First-principles data

PBEsol predicts that D022 niobium trialuminide [I4/mmm] has a cell volume V (8 atoms) of 125.2 Å³.
r²SCAN+U+rVV10 gives monoclinic zinc molybdenum oxide a conventional cell volume of 129.4 Å³ and a number of atoms in the cell of 12.
r2SCAN predicts that cubic RbLiBaCaH6 [F-43m] has a volume of the conventional unit cell of 621.2 Å³ and a number of formula units Z of 4.
PBE gives orthorhombic NaLaNi2O4 [Amm2] a volume of the conventional unit cell of 215.2 Å³ and a number of formula units Z of 2.